Computed values

Ba3AsN (C2/m)
functional: r2SCAN+rVV10
field gradient Vzz (As): 5.48 ×10²¹ V/m²
field gradient's asymmetry (As): 0.70
quadrupole coupling size (As): 41.2 MHz
highest NQR line (As): 22.2 MHz

Ge₂Bi₂Te₅ (P1, triclinic), P1 order with 44% unlike pairs
functional: DFT (PBEsol)
volume: 31.1 Å³ per atom

ZrGe2C3 (Imm2)
functional: DFT (r2SCAN)
volume: 13.5 Å³ per atom

olivine-type NaTmGeO₄
functional: DFT (r2SCAN)
nearest neighbours (Ge–O): 1.73 Å
nearest neighbours (Tm–O): 2.17 Å
nearest neighbours (Na–O): 2.34 Å

germanium difluoride (GeF₂) (P2₁2₁2₁, orthorhombic)
functional: r2SCAN and r2SCAN+rVV10
highest polar longitudinal frequency: 595 cm-1

Mg₂PbS₃ (P3̄m1, trigonal), +2% biaxial strain in the (0001) plane
functional: DFT (r2SCAN)
lowest optical phonon at the zone centre (negative if imaginary): 66.29 cm⁻¹
mean lattice thermal conductivity at 300 K: 1.757 W/(m K)
lattice thermal conductivity across the c axis at 300 K: 1.811 W/(m K)
lattice thermal conductivity along the c axis at 300 K: 1.647 W/(m K)
mean lattice thermal conductivity at 300 K with a single isotope of each element: 1.764 W/(m K)

cadmium polonide (CdPo) (F4̄3m, cubic)
functional: r2SCAN+rVV10
rms displacement along one axis at 0 K (Cd): 0.052 Å
rms displacement along one axis at 0 K (Po): 0.042 Å

Co₁₁Pd₃ (P3m1, trigonal)
functional: SevenNet-l3i5 (machine-learned potential)
formation energy: 0.02 eV per atom

Ba₂InO₃Br (P4/nmm, tetragonal), n-type carriers
functional: r2SCAN with spin–orbit coupling
Seebeck coefficient at 900 K (doping 1e+18 per cm³): -528 μV/K
Seebeck coefficient at 900 K (doping 1e+19 per cm³): -333 μV/K
Seebeck coefficient at 900 K (doping 1e+20 per cm³): -159 μV/K

K₂MoBr₄Cl₂ (C2/m, monoclinic)
functional: hybrid DFT (HSE06)
sizes of the largest moments within atomic spheres (Mo): 1.39 μB

Ag₃SiF₇ (Cm, monoclinic)
functional: DFT (r2SCAN)
hole mass (at 2° from c): 3.3 m_e
hole mass (along b): 11 m_e
hole mass (at 2° from the normal to the bc plane): 25 m_e

Cr₄Rh₂Ir₃ (C2/m, monoclinic)
functional: DFT (r2SCAN)
states at the Fermi level: 0.86 per eV per atom